Computed values

Ga2 La2 Sn1 (No. 127) / r²SCAN / distance between nearest gallium atoms 2.56 Å / closest Ga–Sn contact distance 2.98 Å / closest La–Ga contact distance 3.20 Å
Sc4PdPt2 (R-3m), (0001) surface, ending in Sc over Pt / r²SCAN / vacuum work function 2.66 eV
C12H9I2N3Pb (No. 9), (2 0 -1) surface plane, top layer H, then H and C2HI, from the bulk band edges / HSE06 / surface ionization potential (IP) 5.64 eV
Ca6CuAg5 (Cmmm) / r²SCAN / formation enthalpy -0.23 eV per atom
Bi1 I1 Se1 (No. 62) / HSE06 (remark: it relaxed far from the starting structure) / theoretical bandgap 2.27 eV; vs measured: optical gap 1.28 eV (optical absorption)
Lu2 Se3 (No. 166), with the lattice vectors of Lu2S3 / HSE06+D3(BJ) / onset of the high-absorption region (α ≥ 10/μm) 2.912 eV / reflectance (589 nm) 25.20 % / n at 589 nm 3.016 / extinction coefficient k at 589 nm 0.001 / n at 193 nm 2.172 / extinction coefficient k at 193 nm 1.476
Al5 Mg6 Na5 S20 Zn4 (No. 8) / r²SCAN / magnetic moment 0.00 Bohr magnetons per atom
Cd1 Cu2 Ge1 S1 Te3 (No. 8), Va_Ge, in the growth regime where the defect forms most readily / r2SCAN+rVV10 with HSE06 band edges / energy of defect formation with the Fermi level at the gap centre 2.47 eV
Cd2 Sn1 Te5 Zn2 (No. 9) / HSE06 (remark: doubtful: the cells may differ in a second way, such as a distortion that only some of them made, so their differences needn't come from the stated change) / theoretical bandgap 1.72 eV
Au4 Cu3 Ga1 (No. 51) / r²SCAN / ρλ along the worst axis 10.8 ×10⁻¹⁶ Ω m²
Co2Al2Si (P-3m1) / r²SCAN / D_calc 5.24 g/cm3 / ΔE vs. competing phases 31 meV/atom / cohesive energy E_c 4.71 eV per atom / DOS at the Fermi level 0.59 per eV per atom
As1 Cs1 N2 (No. 227) / N12-SX / theoretical bandgap 1.55 eV
Hf8 N9 Rb1 (No. 164) / r²SCAN / formation enthalpy -1.77 eV per atom
Bi1 La4 Se3 (No. 47) / r2SCAN+rVV10 / average volume per atom 30.2 A^3/atom
Al2 Fe1 O4 (No. 141) / r2SCAN+U / shear modulus μ 86 GPa / Young's modulus 227 GPa; vs measured: Al2 Fe1 O4 (spinel, Fd-3m): shear modulus 83.95 GPa (298 K, Hill average from single-crystal constants, ultrasonic pulse)
SrTi4(PO4)6 (R-3), electrons / r2SCAN with spin–orbit coupling (remark: The electrons are so heavy that they may hop rather than move in bands, which the calculation assumes) / maximum power factor divided by relaxation time at 300 K 2.8 ×10¹⁰ W/(m K² s) / maximum power factor divided by relaxation time at 600 K 3.0 ×10¹⁰ W/(m K² s) / maximum power factor divided by relaxation time at 900 K 3.0 ×10¹⁰ W/(m K² s)
N1 Ti1 Zr3 (No. 221) / r²SCAN / per-atom electron population of the occupied Zr(4d) states 2.9 / centre of gravity of the occupied Zr 4d states with respect to the Fermi energy -1.74 eV / per-atom electron population of the occupied Ti(3d) states 2.7 / centre of gravity of the occupied Ti 3d states with respect to the Fermi energy -0.91 eV / per-atom electron population of the occupied N(2p) states 4.1 / centre of gravity of the occupied N 2p states with respect to the Fermi energy -4.64 eV
Ga2 Pd5 Y1 (No. 139) / r²SCAN / L* (CIELAB colour) 75 / a* 3 / CIE b* -4 / colour coordinate C* (CIELAB) 5
zircon-type HfSiO4, B_Si-La_Hf pair / HSE06 (remark: the host may rearrange around B_Si–La_Hf(+1)) / pair binding energy for B_Si[+] + La_Hf[0] → (B_Si-La_Hf)[+] (energy cost of separating the pair) 1.28 eV
KBa2ReN4 (P21) / r²SCAN / Pugh ratio (K/G) 2.84 / P-wave velocity V_P 3.63 km/s / transverse speed of sound 1.78 km/s / average sound velocity 2.00 km/s / Θ_D 219 K / minimum phonon thermal conductivity 0.54 W/mK
amorphous Se47Te34As19 / r2SCAN+rVV10 / material density 4.921 g/cm3 / Young's modulus 15.836 GPa / average coordination number 2.270 / average bond distance 2.553 Å
CsHgAuSe2 (Cmme) / r2SCAN+rVV10 / theoretical bandgap 1.56 eV
Sr3Mg3Sn8 (Immm) / r²SCAN / density of electronic states at ε_F 0.40 per eV per atom
C14H20O6 (No. 2) / r2SCAN+rVV10 / closest H–O contact distance 1.00 Å / closest C–H contact distance 1.09 Å / closest C–O contact distance 1.24 Å / distance between nearest carbon atoms 1.36 Å
LaVO4 (P21/c), temperature: 900, bands: hse06, doping: 19 / Boltzmann transport at a constant relaxation time (r2SCAN's bands fitted to HSE06's, with spin-orbit coupling) / CRTA Seebeck coefficient α at 900 K for 10¹⁹ cm⁻³ electron doping -641 μV K⁻¹ / electron conductivity effective mass at 900 K and a carrier concentration of 10¹⁹ cm⁻³ 10.27 m0 / electron Fermi-surface complexity factor (carrier density 10¹⁹ cm⁻³, T = 900 K) 0.3 / n-type PF_max (900 K, τ = 10 fs) 15.2 μW/(cm K²) / doping-optimised n-type power factor along the most favourable axis at 900 K for a 10 fs scattering time 18.8 μW/(cm K²) / ratio of the maximum n-type power factor along the best axis to the worst-axis power factor at the same carrier concentration and 900 K 1.6
Ir2 Ta1 Zn1 (No. 47) / r²SCAN / interband contribution to ε_2 at 3 eV 23 / interband contribution to ε_2 at 5 eV 12
Al1 Cu1 Ni1 Ti1 (No. 216), -1% equibiaxial strain in (001) / EAM (force field) / strain energy -0.267 meV/atom / avg. in-plane stress (+ = tension) 0.352 GPa
ZnBeS2 (Cm), electrons / HSE06 with spin–orbit coupling / maximum power factor divided by relaxation time at 300 K 9.0 ×10¹⁰ W/(m K² s) / maximum power factor divided by relaxation time at 600 K 26 ×10¹⁰ W/(m K² s) / maximum power factor divided by relaxation time at 900 K 46 ×10¹⁰ W/(m K² s)
F3 O1 Rb1 V1 (No. 55) / r2SCAN+U / highest spin moment in any atom-centred sphere 0.73 Bohr magnetons / energy of the lowest competing magnetic order relative to the lowest altermagnetic order -7.7 meV per magnetic atom
Na2SrI4 (C2/m) / LDA / formation enthalpy -1.72 eV per atom
In2GaAs3 (I-4m2), holes / HSE06 with spin–orbit coupling / maximum power factor divided by relaxation time at 300 K 7.4 ×10¹⁰ W/(m K² s) / maximum power factor divided by relaxation time at 600 K 25 ×10¹⁰ W/(m K² s) / maximum power factor divided by relaxation time at 900 K 47 ×10¹⁰ W/(m K² s)
amorphous Ge34Se42Te24 / r2SCAN+rVV10 (remark: a learned potential made the glass; this method failed its lab check; its conductivities tend to be low) / k_AF (T = 600 K) 0.142 W/mK